Computed values

NaCdSb (No. 62) by r2SCAN + spin-orbit coupling (remark: The undoped crystal's own electrons and holes change the coefficient by 10 μV/K or more up to 10¹⁸ per cm³ at 300 K, up to 10¹⁹ at 600 K and up to 10²⁰ at 900 K, and the second set's often at heavier doping and lower temperature too. Those values, of which some even have their sign reversed, hang on the gap, and on giving electrons and holes the same relaxation time. r2SCAN usually makes a gap too narrow. HSE06 gives these bands a gap of 0.43 eV) -> σ/τ at zero doping and T = 300 K 0.014 ×10¹⁸ per Ω m s, σ/τ at zero doping and T = 600 K 0.44 ×10¹⁸ per Ω m s, σ/τ at zero doping and T = 900 K 1.7 ×10¹⁸ per Ω m s
Cu$_{2}$ZnO$_{4}$ (No. 141) by r2SCAN + spin-orbit coupling (remark: The undoped crystal's own electrons and holes change the coefficient by 10 μV/K or more up to 10¹⁹ per cm³ at 600 K and up to 10²⁰ at 900 K, and the second set's often at heavier doping and lower temperature too. Those values, of which some even have their sign reversed, hang on the gap, and on giving electrons and holes the same relaxation time. r2SCAN usually makes a gap too narrow. HSE06 gives these bands a gap of 2.26 eV) -> conductivity-to-relaxation-time ratio (undoped, a direction, 300 K) 4.3e-05 ×10¹⁸ per Ω m s, conductivity-to-relaxation-time ratio (undoped, a direction, 600 K) 0.071 ×10¹⁸ per Ω m s, conductivity-to-relaxation-time ratio (undoped, a direction, 900 K) 1.0 ×10¹⁸ per Ω m s, c-axis electrical conductivity per relaxation time σ/τ of the undoped material at 300 K 3.3e-05 ×10¹⁸ per Ω m s, c-axis electrical conductivity per relaxation time σ/τ of the undoped material at 600 K 0.043 ×10¹⁸ per Ω m s, c-axis electrical conductivity per relaxation time σ/τ of the undoped material at 900 K 0.52 ×10¹⁸ per Ω m s
BiCuSe$_{2}$ (No. 62) by r2SCAN + spin-orbit coupling (remark: The undoped crystal's own electrons and holes change the coefficient by 10 μV/K or more up to 10¹⁹ per cm³ at 600 K and up to 10²⁰ at 900 K, and the second set's often at heavier doping and lower temperature too. Those values, of which some even have their sign reversed, hang on the gap, and on giving electrons and holes the same relaxation time. r2SCAN usually makes a gap too narrow) -> c-axis electrical conductivity per relaxation time σ/τ of the undoped material at 300 K 0.0018 ×10¹⁸ per Ω m s, c-axis electrical conductivity per relaxation time σ/τ of the undoped material at 600 K 0.17 ×10¹⁸ per Ω m s, c-axis electrical conductivity per relaxation time σ/τ of the undoped material at 900 K 0.92 ×10¹⁸ per Ω m s
Ag$_{6}$GeO$_{4}$(SO$_{4}$) (No. 141) by HSE06 + spin-orbit coupling -> σ/τ at zero doping and T = 600 K 0.0021 ×10¹⁸ per Ω m s, σ/τ at zero doping and T = 900 K 0.047 ×10¹⁸ per Ω m s
Sr$_{2}$CdAs$_{2}$ (No. 36) by r2SCAN + spin-orbit coupling (remark: The undoped crystal's own electrons and holes change the coefficient by 10 μV/K or more up to 10¹⁸ per cm³ at 900 K, and the second set's often at heavier doping and lower temperature too. Those values hang on the gap, and on giving electrons and holes the same relaxation time. r2SCAN usually makes a gap too narrow. HSE06 gives these bands a gap of 1.19 eV) -> conductivity-to-relaxation-time ratio (undoped, a direction, 600 K) 0.00022 ×10¹⁸ per Ω m s, conductivity-to-relaxation-time ratio (undoped, a direction, 900 K) 0.0099 ×10¹⁸ per Ω m s, ratio of b-axis electrical conductivity to relaxation time at 600 K without doping 0.00022 ×10¹⁸ per Ω m s, ratio of b-axis electrical conductivity to relaxation time at 900 K without doping 0.0095 ×10¹⁸ per Ω m s, c-axis electrical conductivity per relaxation time σ/τ of the undoped material at 600 K 0.00020 ×10¹⁸ per Ω m s, c-axis electrical conductivity per relaxation time σ/τ of the undoped material at 900 K 0.0090 ×10¹⁸ per Ω m s
ordered In$_{0.75}$Ga$_{0.25}$N (No. 8) by r2SCAN + spin-orbit coupling (remark: The undoped crystal's own electrons and holes change the coefficient by 10 μV/K or more up to 10¹⁹ per cm³ at 600 K and up to 10²⁰ at 900 K, and the second set's often at heavier doping and lower temperature too. Those values, of which some even have their sign reversed, hang on the gap, and on giving electrons and holes the same relaxation time. r2SCAN usually makes a gap too narrow. HSE06 gives these bands a gap of 1.02 eV) -> σ/τ at zero doping and T = 300 K 0.0029 ×10¹⁸ per Ω m s, σ/τ at zero doping and T = 600 K 0.20 ×10¹⁸ per Ω m s, σ/τ at zero doping and T = 900 K 0.93 ×10¹⁸ per Ω m s
Ba$_{2}$PdO$_{3}$ (No. 71) by r2SCAN + spin-orbit coupling (remark: The undoped crystal's own electrons and holes change the coefficient by 10 μV/K or more up to 10¹⁸ per cm³ at 300 K, up to 10²⁰ at 600 K and up to 10²⁰ at 900 K, and the second set's often at heavier doping and lower temperature too. Those values, of which some even have their sign reversed, hang on the gap, and on giving electrons and holes the same relaxation time. r2SCAN usually makes a gap too narrow. HSE06 gives these bands a gap of 1.70 eV) -> c-axis electrical conductivity per relaxation time σ/τ of the undoped material at 300 K 0.0034 ×10¹⁸ per Ω m s, c-axis electrical conductivity per relaxation time σ/τ of the undoped material at 600 K 0.11 ×10¹⁸ per Ω m s, c-axis electrical conductivity per relaxation time σ/τ of the undoped material at 900 K 0.34 ×10¹⁸ per Ω m s
beta-NaFeO2-type magnesium tin nitride by r2SCAN + spin-orbit coupling -> conductivity-to-relaxation-time ratio (undoped, a direction, 900 K) 0.00040 ×10¹⁸ per Ω m s, ratio of b-axis electrical conductivity to relaxation time at 900 K without doping 0.00038 ×10¹⁸ per Ω m s, c-axis electrical conductivity per relaxation time σ/τ of the undoped material at 900 K 0.00046 ×10¹⁸ per Ω m s
AuN2Te (#2) by HSE06 + spin-orbit coupling -> σ/τ at zero doping and T = 600 K 0.00028 ×10¹⁸ per Ω m s, σ/τ at zero doping and T = 900 K 0.016 ×10¹⁸ per Ω m s
Tl$_{3}$SbS$_{3}$ (No. 160) by r2SCAN + spin-orbit coupling (remark: The undoped crystal's own electrons and holes change the coefficient by 10 μV/K or more up to 10¹⁸ per cm³ at 900 K, and the second set's often at heavier doping and lower temperature too. Those values hang on the gap, and on giving electrons and holes the same relaxation time. r2SCAN usually makes a gap too narrow. HSE06 gives these bands a gap of 1.58 eV) -> conductivity-to-relaxation-time ratio (undoped, a direction, 900 K) 0.0028 ×10¹⁸ per Ω m s, c-axis electrical conductivity per relaxation time σ/τ of the undoped material at 900 K 0.0050 ×10¹⁸ per Ω m s
Sr$_{4}$Bi$_{2}$S (No. 64) by HSE06 + spin-orbit coupling -> conductivity-to-relaxation-time ratio (undoped, a direction, 300 K) 3.5e-06 ×10¹⁸ per Ω m s, conductivity-to-relaxation-time ratio (undoped, a direction, 600 K) 0.0043 ×10¹⁸ per Ω m s, conductivity-to-relaxation-time ratio (undoped, a direction, 900 K) 0.061 ×10¹⁸ per Ω m s, ratio of b-axis electrical conductivity to relaxation time at 300 K without doping 3.8e-06 ×10¹⁸ per Ω m s, ratio of b-axis electrical conductivity to relaxation time at 600 K without doping 0.0047 ×10¹⁸ per Ω m s, ratio of b-axis electrical conductivity to relaxation time at 900 K without doping 0.066 ×10¹⁸ per Ω m s
Ca$_{3}$As$_{2}$P (No. 189) by HSE06 + spin-orbit coupling -> conductivity-to-relaxation-time ratio (undoped, a direction, 300 K) 0.00046 ×10¹⁸ per Ω m s, conductivity-to-relaxation-time ratio (undoped, a direction, 600 K) 0.048 ×10¹⁸ per Ω m s, conductivity-to-relaxation-time ratio (undoped, a direction, 900 K) 0.29 ×10¹⁸ per Ω m s, c-axis electrical conductivity per relaxation time σ/τ of the undoped material at 300 K 0.0040 ×10¹⁸ per Ω m s, c-axis electrical conductivity per relaxation time σ/τ of the undoped material at 600 K 0.45 ×10¹⁸ per Ω m s, c-axis electrical conductivity per relaxation time σ/τ of the undoped material at 900 K 2.9 ×10¹⁸ per Ω m s
CdGaON (Pca21) by r2SCAN + spin-orbit coupling (remark: The undoped crystal's own electrons and holes change the coefficient by 10 μV/K or more up to 10¹⁸ per cm³ at 900 K, and the second set's often at heavier doping and lower temperature too. Those values hang on the gap, and on giving electrons and holes the same relaxation time. r2SCAN usually makes a gap too narrow. HSE06 gives these bands a gap of 1.64 eV) -> σ/τ at zero doping and T = 600 K 0.0015 ×10¹⁸ per Ω m s, σ/τ at zero doping and T = 900 K 0.043 ×10¹⁸ per Ω m s
Ag$_{2}$HgSI$_{2}$ (No. 36) by r2SCAN + spin-orbit coupling -> conductivity-to-relaxation-time ratio (undoped, a direction, 900 K) 0.00018 ×10¹⁸ per Ω m s, ratio of b-axis electrical conductivity to relaxation time at 900 K without doping 0.00023 ×10¹⁸ per Ω m s, c-axis electrical conductivity per relaxation time σ/τ of the undoped material at 900 K 0.00025 ×10¹⁸ per Ω m s
In$_{2}$S$_{5}$ (No. 9) by r2SCAN + spin-orbit coupling -> intrinsic conductivity per unit relaxation time (σ/τ) along the best-conducting principal axis at T = 900 K 0.0012 ×10¹⁸ per Ω m s, undoped σ/τ along the second-best conducting axis at 900 K 0.0012 ×10¹⁸ per Ω m s, lowest principal conductivity over scattering time at 900 K without doping 0.0010 ×10¹⁸ per Ω m s
HgCdSeS (No. 160) by r2SCAN + spin-orbit coupling (remark: The undoped crystal's own electrons and holes change the coefficient by 10 μV/K or more up to 10¹⁸ per cm³ at 300 K, up to 10¹⁹ at 600 K and up to 10²⁰ at 900 K, and the second set's often at heavier doping and lower temperature too. Those values, of which some even have their sign reversed, hang on the gap, and on giving electrons and holes the same relaxation time. r2SCAN usually makes a gap too narrow. HSE06 gives these bands a gap of 0.58 eV) -> σ/τ at zero doping and T = 300 K 0.066 ×10¹⁸ per Ω m s, σ/τ at zero doping and T = 600 K 0.60 ×10¹⁸ per Ω m s, σ/τ at zero doping and T = 900 K 1.5 ×10¹⁸ per Ω m s